- YRhGe3 (space group P2/m): r2SCAN bare conduction-electron plasma energy E_p 4.00 eV, minimum Drude plasma frequency over polarization directions 2.91 eV, lowest bulk plasmon energy 16.75 eV, opaque-surface solar absorptance α_sol 48 %, daylight transmission at 10 nm thickness 28 %, hyperbolic window width 0.00 eV
- Au₂K₆Rb₂O (space group P3̄1m): r2SCAN bare conduction-electron plasma energy E_p 1.99 eV, minimum Drude plasma frequency over polarization directions 1.24 eV, lowest bulk plasmon energy 2.03 eV, transparency window width above the plasmon energy 0.16 eV, plasmonic FOM (−Re ε/Im ε) at 633 nm 0.95, opaque-surface solar absorptance α_sol 57 %
- AlGa₂Zr₂ (space group C2/m): r2SCAN bare conduction-electron plasma energy E_p 3.20 eV, minimum Drude plasma frequency over polarization directions 2.48 eV, lowest bulk plasmon energy 15.94 eV, opaque-surface solar absorptance α_sol 47 %, daylight transmission at 10 nm thickness 24 %, hyperbolic window width 0.00 eV
- Ni₉Ti₂Y (space group P4/mmm): r2SCAN bare conduction-electron plasma energy E_p 2.99 eV, lowest bulk plasmon energy 14.52 eV, opaque-surface solar absorptance α_sol 39 %, daylight transmission at 10 nm thickness 10 %, hyperbolic window width 0.00 eV, mean interband ε″ (800–2500 nm) 26
- Zr₂Te₂Se (space group P3̄m1): r2SCAN+rVV10 bare conduction-electron plasma energy E_p 3.12 eV, minimum Drude plasma frequency over polarization directions 1.17 eV, lowest bulk plasmon energy 18.06 eV, opaque-surface solar absorptance α_sol 54 %, daylight transmission at 10 nm thickness 32 %, hyperbolic window width 0.62 eV
- ordered BaAu₂Ge₀.₅Si₁.₅ (space group P4̄m2): r2SCAN bare conduction-electron plasma energy E_p 4.86 eV, minimum Drude plasma frequency over polarization directions 3.40 eV, lowest bulk plasmon energy 12.16 eV, plasmonic FOM (−Re ε/Im ε) at 633 nm 0.34, opaque-surface solar absorptance α_sol 39 %, daylight transmission at 10 nm thickness 34 %
- Zn₂AgMg₆ (space group P3̄m1): r2SCAN bare conduction-electron plasma energy E_p 6.76 eV, minimum Drude plasma frequency over polarization directions 6.24 eV, lowest bulk plasmon energy 11.06 eV, plasmonic FOM (−Re ε/Im ε) at 633 nm 1.7, opaque-surface solar absorptance α_sol 15 %, daylight transmission at 10 nm thickness 18 %
- AgYO (space group Cmce): r2SCAN bare conduction-electron plasma energy E_p 4.31 eV, minimum Drude plasma frequency over polarization directions 1.77 eV, lowest bulk plasmon energy 12.89 eV, plasmonic FOM (−Re ε/Im ε) at 633 nm 0.11, opaque-surface solar absorptance α_sol 47 %
- Ag₃Mg₂ (space group I4/mmm): r2SCAN bare conduction-electron plasma energy E_p 8.02 eV, minimum Drude plasma frequency over polarization directions 7.71 eV, lowest bulk plasmon energy 7.70 eV, plasmonic FOM (−Re ε/Im ε) at 633 nm 2.0, opaque-surface solar absorptance α_sol 16 %, daylight transmission at 10 nm thickness 37 %
- GaNi₆V (space group P4/mmm): r2SCAN bare conduction-electron plasma energy E_p 2.06 eV, lowest bulk plasmon energy 13.24 eV, plasmonic FOM (−Re ε/Im ε) at 633 nm 0.35, opaque-surface solar absorptance α_sol 31 %, daylight transmission at 10 nm thickness 12 %, hyperbolic window width 0.00 eV
- ZnPdCoZr (space group F4̄3m): r2SCAN bare conduction-electron plasma energy E_p 3.69 eV, lowest bulk plasmon energy 14.23 eV, opaque-surface solar absorptance α_sol 45 %, daylight transmission at 10 nm thickness 25 %, mean interband ε″ (800–2500 nm) 31
- ZnAg₄ (space group R3̄m): r2SCAN bare conduction-electron plasma energy E_p 8.66 eV, minimum Drude plasma frequency over polarization directions 8.60 eV, lowest bulk plasmon energy 7.44 eV, plasmonic FOM (−Re ε/Im ε) at 633 nm 3.5, opaque-surface solar absorptance α_sol 12 %, daylight transmission at 10 nm thickness 41 %
- CuTaHf (space group P4/nmm): r2SCAN bare conduction-electron plasma energy E_p 5.15 eV, minimum Drude plasma frequency over polarization directions 3.32 eV, lowest bulk plasmon energy 19.10 eV, opaque-surface solar absorptance α_sol 43 %, daylight transmission at 10 nm thickness 20 %, hyperbolic window width 0.00 eV
- NiZr₃Si₂ (space group Pnma): r2SCAN bare conduction-electron plasma energy E_p 2.29 eV, minimum Drude plasma frequency over polarization directions 1.79 eV, lowest bulk plasmon energy 17.06 eV, opaque-surface solar absorptance α_sol 46 %, daylight transmission at 10 nm thickness 27 %, hyperbolic window width 0.00 eV
- AlRuCe (space group Pnma): r2SCAN bare conduction-electron plasma energy E_p 1.31 eV, minimum Drude plasma frequency over polarization directions 1.03 eV, lowest bulk plasmon energy 14.96 eV, opaque-surface solar absorptance α_sol 42 %, daylight transmission at 10 nm thickness 14 %, hyperbolic window width 0.00 eV
- In₂Ba₂Ge₂As (space group C2/m): r2SCAN bare conduction-electron plasma energy E_p 2.59 eV, minimum Drude plasma frequency over polarization directions 0.95 eV, lowest bulk plasmon energy 11.09 eV, opaque-surface solar absorptance α_sol 53 %, daylight transmission at 10 nm thickness 25 %, hyperbolic window width 0.27 eV